With r2SCAN+rVV10, we obtain for a B3 BeTe(100)/cubic AlAs(100) stack, lattice match 2 (remark: this method missed its lab check) a conduction offset (film less substrate) of 1.09 eV.